First-principles data

r2SCAN predicts that La3GeN2 (No. 139) has a formation enthalpy of -1.22 eV per atom.
r2SCAN+rVV10 predicts that SrNiBi3 (No. 31) has an unscreened free-carrier plasma energy ħω_p of 3.59 eV, a smallest principal value of unscreened ħω_p of 3.35 eV, a lowest plasmon frequency of 12.56 eV, a LSPR quality factor −ε′/ε″ (λ = 633 nm) of 0.23, an αs (opaque sample) of 39 % and a VLT (10 nm film) of 24 %.
SevenNet-0 (machine-learned potential) predicts that FeGaSi2 (No. 63) has a lowest ω_opt(Γ) (< 0 if imaginary) of 77.84 cm-1.
r2SCAN gives Ni2PtGe (No. 140) a bulk elastic modulus of 209 GPa.
r2SCAN with HSE06 band edges gives interstitial O in Tm4O4(BO3)Cl (P21/c) a full width at half maximum of the emission band at 300 K for electron capture at charge -1 of 0.82 eV.
r2SCAN with HSE06 band edges gives O on P's site in SrP3 (C2/m) (site 8j at 0.15 0.25 0.99) (remark: further charges may be stable) a ZPL position for electron capture by a center of charge +1 of 0.73 eV.
r2SCAN predicts that V6AuAl (No. 200) (remark: metallic, and in good metals electrons carry most of the heat) has a B/G of 1.83, a longitudinal sound velocity vL of 5.63 km/s, a S-wave velocity VS of 3.17 km/s, a Debye-averaged speed of sound of 3.52 km/s, a Debye temperature TD of 432 K and a κ_min of 1.1 W/(m·K).
r2SCAN predicts that Sc2Mn2Si2C (No. 139) has a volume per atom of 15.0 Å³/atom.
PBEsol gives CuGaS2 (No. 166) a bulk elastic modulus of 77 GPa. When CuGaS2 (gallite, I-42d) is measured, the bulk modulus is 96 GPa (isothermal, static compression).
PET-OMAD-S (machine-learned potential) gives Ti2CoNiSi2 (No. 160) ((0001)-plane biaxial strain: +3%) an energy relative to the unstrained structure of 15.98 meV atom⁻¹ and an average in-plane normal stress (+ tensile, − compressive) of 5.359 GPa.
perturbation theory (r2SCAN) predicts that KAlSb4 (Pnma) (temperature: 600, bands: hse06, carriers: electrons, doping: 19) has an ion-clamped dielectric constant passed to AMSET of 11.2.
r2SCAN gives the (02-21) surface of La3Th4N7 (No. 146) a surface formation energy of 1.22 J/m^2.
r2SCAN predicts that TlHSeO4 (No. 11) has a shortest H–O distance of 1.21 angstrom, a shortest Se–O distance of 1.61 angstrom and a shortest Tl–O distance of 2.78 angstrom.
HSE06 predicts that Ti substituting for Ru (TiRu) (site 1 of 3) in high-temperature Ru2Ge3 (1-in-16 replacement) (remark: doubtful: the moment doesn't fit the electron count, so bands are partly filled on this k-mesh) has a total spin magnetic moment of the cell of 1.501 Bohr magnetons and a maximum site-projected spin moment of 0.638 Bohr magnetons.
PET-OMat-S (machine-learned potential) gives BaMgZn2 (R3m) a formation enthalpy of -0.13 eV per atom.
r2SCAN with spin–orbit coupling predicts that C7H6ClN5Zn (Cc) has a valence-band spin splitting Δv of 7 meV and a spin-splitting energy ΔE (CB) of 0.00 meV.